Compound & Space group & Case & Theory & Remark & Result \\
\hline
SrAl$_{2}$Te$_{2}$Se$_{2}$ & Cccm, #66 & - & r2SCAN+rVV10 & - & bulk over shear modulus 2.08; longitudinal sound speed 3.39 km/s; transverse sound speed 1.83 km/s; mean sound speed 2.05 km/s; Debye temperature 196 K; minimum lattice thermal conductivity 0.41 W/(m K) \\
Cu$_{2}$Ti$_{3}$Nb$_{2}$O$_{12}$ & P2$_{1}$/c, #14 & - & HSE06 hybrid DFT & - & theoretical band gap 1.88 eV \\
CuAuIn$_{2}$S$_{4}$ & Fmm2, #42 & - & r2SCAN meta-GGA & - & strongest Raman line 55 cm-1; strongest Raman line percent of area 20; strongest Raman line efficiency 5400 ×10⁻⁹ per cm per sr; total Raman efficiency 27000 ×10⁻⁹ per cm per sr; mean electronic permittivity 7.58 \\
RbU$_{2}$O$_{5}$F & P4/mmm, #123 & - & r2SCAN+U & - & nearest neighbours (U–O) 2.12 Å; nearest neighbours (U–F) 2.29 Å; nearest neighbours (Rb–O) 3.00 Å \\
C10H24BrN2NaO5 & C2 & electrons & r2SCAN+SOC & The electrons are so heavy that they may hop rather than move in bands, which the calculation assumes & Seebeck coefficient at 900 K (doping 1e+18 per cm³) -784 μV/K; Seebeck coefficient at 900 K (doping 1e+19 per cm³) -586 μV/K; Seebeck coefficient at 900 K (doping 1e+20 per cm³) -387 μV/K; Seebeck coefficient at 900 K (doping 1e+21 per cm³) -184 μV/K \\
CeH2CP2O6 & C2/m, no. 12 & T/K = 300 & r2SCAN+U & - & median free path (heat carriers) 42 nm; median speed (heat carriers) 2.9 km/s; median lifetime (heat carriers) 13 ps \\
LiAt & P6$_{3}$mc, #186 & - & r2SCAN+SOC & - & valence spin splitting 0.00 meV; conduction spin splitting 0.00 meV \\
tetragonal CdSnP$_{2}$(100)/tetragonal InGaAs$_{2}$(001) [zincblende (100)] stack, lattice match 3 & - & - & r2SCAN+rVV10 & - & shortest distance across 2.34 Å \\
antiperovskite Fe$_{3}$RhN & Pm-3m, #221 & wavelength: 5000, thickness: 10 & r2SCAN meta-GGA & - & yellowness b* -2; chroma C* 3; share of sunlight that a flat surface absorbs 45 %; transmittance of daylight through a film 10 nm thick 22 %; width of the hyperbolic range of photon energy 0.00 eV; contrast of the reflectance between polarisations at 5000 nm 0 points \\
KSnAs & P6$_{3}$mc, #186 & absolute temperature 600 K & r2SCAN+rVV10 & - & frequency below which heat is carried in 100 nm grains (50%) 49 cm-1; frequency below which heat is carried in 100 nm grains (90%) 87 cm-1 \\
Ni(111) in contact with In$_{2}$O$_{3}$(0001) (corundum structure) & - & - & r2SCAN+rVV10 & this method failed a lab check: a work of adhesion's change between two substrates & work of separation 1.50 J/m²; work of adhesion (at most twice the metal's surface energy) 1.50 J/m²; contact angle 113 degrees \\
AgSbH$_{2}$F$_{8}$ & P-1, #2 & - & r2SCAN+rVV10 & - & electron density of states mass 0.66 m_e; effective density of conduction states at 300 K 1.3e+19 per cm³; distance to the next conduction band 2.44 eV; hole density of states mass 32 m_e; effective density of valence states at 300 K 4.6e+21 per cm³; distance to the next valence band 0.21 eV \\
LiTl$_{3}$In$_{2}$I$_{6}$ & C2/m, #12 & - & r2SCAN+rVV10 & - & quadrupole coupling size (In) 18.0 MHz; highest NQR line (In) 2.87 MHz \\
LiYCu$_{2}$P$_{2}$(10-10) surface & P-3m1, #164 & film 13.6 angstroms in thickness & BEEF-vdW & doubtful: it includes the strain energy of another functional's geometry & surface energy 1.44 J/m2 \\
Sr6Mn2Fe2O13 & Cmmm & interstitial O & r2SCAN+U & - & binding energy of one added O atom 0.55 eV; volume that one added O atom takes up -3.3 Å³; change of the cell's net moment with one O atom added 0.00 μB; size of the change of volume on adding one O atom 3.3 Å³ \\
Zn$_{2}$Sn$_{2}$Sb$_{3}$P & C2, #5 & - & r2SCAN+SOC & The undoped crystal's own electrons and holes change the coefficient by 10 μV/K or more up to 10¹⁹ per cm³ at 600 K and up to 10¹⁹ at 900 K, and the second set's often at heavier doping and lower temperature too. Those values, of which some even have their sign reversed, hang on the gap, and on giving electrons and holes the same relaxation time. r2SCAN usually makes a gap too narrow. HSE06 gives these bands a gap of 0.55 eV & undoped conductivity over relaxation time (third, 300 K) 0.0082 ×10¹⁸ per Ω m s; undoped conductivity over relaxation time (third, 600 K) 0.23 ×10¹⁸ per Ω m s; undoped conductivity over relaxation time (third, 900 K) 0.98 ×10¹⁸ per Ω m s \\
PdNF & P-1, #2 & - & r2SCAN+rVV10 & - & elastic constant (C45) -6.4 GPa; elastic constant (C46) 11.1 GPa; elastic constant (C56) -4.5 GPa \\
InAlN$_{2}$ & I-42d, #122 & magnesium-on-indium substitution, host decomposition products as atomic reservoirs & r2SCAN with HSE06 band edges & further charges may be stable & formation energy with Fermi level in mid gap 1.09 eV \\
CuBS$_{2}$ & I-42d, #122 & sulfur-on-boron antisite defect & HSE06 hybrid DFT & further charges may be stable & transition level above valence band (0/-1) 1.09 eV; transition level below conduction band (0/-1) 1.67 eV; transition level above valence band (-1/-2) 2.09 eV; transition level below conduction band (-1/-2) 0.67 eV; transition level above valence band (-2/-3) 2.37 eV; transition level below conduction band (-2/-3) 0.39 eV \\
hexagonal-diamond Ge & P6$_{3}$/mmc, #194 & uniaxially strained by +2% along [1-100] & DFT (PBEsol) & - & lowest optical phonon at the zone centre (negative if imaginary) 49.83 cm⁻¹ \\
MnFe11Ir4 & Pm-3m & - & r2SCAN meta-GGA & - & net magnetic moment 2.44 μB/atom \\
CaRhCoP$_{2}$ & I-4m2, #119 & - & optPBE-vdW & - & density of states within about 0.2 eV of the Fermi level 0.617 states/eV per atom; spin polarisation near the Fermi level 13.81 %; largest spin moment on one atom 0.451 μB \\
B2 Ru3 U1 & P6/mmm & - & r2SCAN meta-GGA & - & theoretical band gap 0.00 eV \\
RaCrSeO$_{6}$ & P312, #149 & under an applied pressure of 6 GPa & DFT (PBEsol) & - & volume 13.4 Å³/atom \\